Calculated properties

r2SCAN+rVV10 predicts that cubic FeNi$_3$(111) deposited on cubic Ag(111) has a work per unit area to separate the interface into two free surfaces of 2.80 J m⁻², a shortest interatomic distance across the interface of 2.50 angstrom and a contact potential difference Φ(FeNi$_3$) − Φ(Ag) of 0.60 eV. r2SCAN+rVV10 gives cubic Na(110) deposited on rhombohedral CdCN$_2$(01$\bar{1}$2) (remark: this method failed a lab check: work of separation) a work per unit area to separate the interface into two free surfaces of 0.633 J m⁻². r2SCAN+rVV10 gives Fm-3m KH(110) on R-3m RbDyO2(10-14) a work per unit area to separate the interface into two free surfaces of 0.417 J m⁻², a shortest interatomic distance across the interface of 2.33 angstrom and an interfacial dipole energy of -0.562 eV. r2SCAN+rVV10 gives cubic ZnS(100) deposited on orthorhombic GdScO$_3$(100), coincidence cell 2 a work per unit area to separate the interface into two free surfaces of 0.939 J m⁻², a shortest interatomic distance across the interface of 1.95 angstrom and an interfacial dipole energy of 1.06 eV. r2SCAN+rVV10 gives cubic LuIr$_2$(111) deposited on monoclinic TaAs$_2$(10$\bar{1}$) a work per unit area to separate the interface into two free surfaces of 2.82 J m⁻², a shortest interatomic distance across the interface of 2.44 angstrom and a contact potential difference Φ(LuIr$_2$) − Φ(TaAs$_2$) of -1.18 eV. r2SCAN+rVV10 gives tetragonal MnPd(110) deposited on TiSi$_2$(010) [Fddd], coincidence cell 3 a work per unit area to separate the interface into two free surfaces of 2.89 J m⁻², a shortest interatomic distance across the interface of 2.35 angstrom and a contact potential difference Φ(MnPd) − Φ(TiSi$_2$) of -0.215 eV. r2SCAN+rVV10 predicts that Fm-3m Li2O(111) on P63/mmc K3P(0001) has a work per unit area to separate the interface into two free surfaces of 0.314 J m⁻², a shortest interatomic distance across the interface of 2.55 angstrom and an interfacial dipole energy of 0.0589 eV. r2SCAN+rVV10 gives rhombohedral InGaZnO$_4$(11$\bar{2}$0) deposited on orthorhombic GeSe(100) a work per unit area to separate the interface into two free surfaces of 0.67 J m⁻², a shortest interatomic distance across the interface of 1.93 angstrom and an interfacial dipole energy of -0.18 eV. r2SCAN+rVV10 gives trigonal SrZn$_2$As$_2$(10$\bar{1}$1) deposited on tetragonal BaTiO$_3$(100) a work per unit area to separate the interface into two free surfaces of 1.21 J m⁻², a shortest interatomic distance across the interface of 2.25 angstrom and an interfacial dipole energy of -0.416 eV. r2SCAN+rVV10 gives Pnnm OsP2(010) on I4/mmm Ba4Sb2O(101) a work per unit area to separate the interface into two free surfaces of 1.14 J m⁻², a shortest interatomic distance across the interface of 2.67 angstrom and an interfacial dipole energy of 3.09 eV. r2SCAN+rVV10 predicts that Ta(110) on a Ti-terminated Ti$_2$SC(0001) substrate has a reversible work per unit area to separate the interface into two free surfaces of 4.42 J m⁻², an adhesion work (no more than twice the surface energy of the metal) of 4.42 J m⁻², a wetting angle θ of 57 degrees and an interfacial spacing d of 2.52 angstrom. r2SCAN+rVV10 predicts that tetragonal SrMoO$_4$(001) deposited on cubic SiGe(110) has a work per unit area to separate the interface into two free surfaces of 0.87 J m⁻², a shortest interatomic distance across the interface of 1.69 angstrom and an interfacial dipole energy of -1.17 eV. r2SCAN+rVV10 gives trigonal ZrTe$_2$(0001) deposited on orthorhombic ZrTe$_5$(010) a work per unit area to separate the interface into two free surfaces of 0.21 J m⁻², a shortest interatomic distance across the interface of 3.82 angstrom and a contact potential difference Φ(ZrTe$_2$) − Φ(ZrTe$_5$) of 0.50 eV. r2SCAN+rVV10 gives orthorhombic MoO$_3$(100) deposited on orthorhombic Sr$_3$P$_4$(010) a work per unit area to separate the interface into two free surfaces of 1.13 J m⁻², a shortest interatomic distance across the interface of 2.40 angstrom and an interfacial dipole energy of 3.61 eV. r2SCAN+rVV10 predicts that Sn(100) on a Ti-terminated Ti$_2$GaC(0001) substrate has a reversible work per unit area to separate the interface into two free surfaces of 3.37 J m⁻², an adhesion work (no more than twice the surface energy of the metal) of 1.19 J m⁻², a wetting angle θ of 0 degrees and an interfacial spacing d of 2.32 angstrom. r2SCAN+rVV10 predicts that orthorhombic ZrO$_2$(100) deposited on cubic KF(100) has a work per unit area to separate the interface into two free surfaces of 0.860 J m⁻², a shortest interatomic distance across the interface of 2.21 angstrom and an interfacial dipole energy of 2.43 eV. r2SCAN+rVV10 predicts that rhombohedral Al$_2$O$_3$(01$\bar{1}$2) deposited on rhombohedral ScBO$_3$(10$\bar{1}$1) has a work per unit area to separate the interface into two free surfaces of 1.58 J m⁻², a shortest interatomic distance across the interface of 1.86 angstrom and an interfacial dipole energy of 0.12 eV. r2SCAN+rVV10 predicts that orthorhombic ScAlN$_2$(110) [wurtzite (10-10)] deposited on rhombohedral MgAl$_2$Se$_4$(0001), coincidence cell 2 has a work per unit area to separate the interface into two free surfaces of 0.415 J m⁻², a shortest interatomic distance across the interface of 3.09 angstrom and an interfacial dipole energy of -0.0201 eV. r2SCAN+rVV10 predicts that Pmn21 Ag3PS4(100) on P-4m2 HgCdTe2(001) [zincblende (100)] has a work per unit area to separate the interface into two free surfaces of 0.52 J m⁻², a shortest interatomic distance across the interface of 2.68 angstrom and an interfacial dipole energy of 0.70 eV. r2SCAN+rVV10 gives R-3m GeSb2Te4(0001) on P21/m V2O5(001) a work per unit area to separate the interface into two free surfaces of 0.416 J m⁻², a shortest interatomic distance across the interface of 2.94 angstrom and an interfacial dipole energy of -2.82 eV. r2SCAN+rVV10 gives tetragonal LaOF(100) deposited on tetragonal CdSiAs$_2$(101) a work per unit area to separate the interface into two free surfaces of 0.604 J m⁻², a shortest interatomic distance across the interface of 2.19 angstrom and an interfacial dipole energy of -1.67 eV. r2SCAN+rVV10 gives orthorhombic MoGe$_2$(001) deposited on orthorhombic BaCO$_3$(001) (remark: this method failed a lab check: work of separation) a work per unit area to separate the interface into two free surfaces of 0.72 J m⁻². r2SCAN+rVV10 predicts that monoclinic ZrTe$_3$(001) deposited on hexagonal NiSb(10$\bar{1}$1) has a work per unit area to separate the interface into two free surfaces of 1.43 J m⁻², a shortest interatomic distance across the interface of 2.44 angstrom and a contact potential difference Φ(ZrTe$_3$) − Φ(NiSb) of 0.36 eV. r2SCAN+rVV10 gives TaN(11$\bar{2}$0) [P$\bar{6}$m2] deposited on rhombohedral Sr$_3$V$_2$O$_8$(0001) (remark: this method failed a lab check: work of separation) a work per unit area to separate the interface into two free surfaces of 2.36 J m⁻².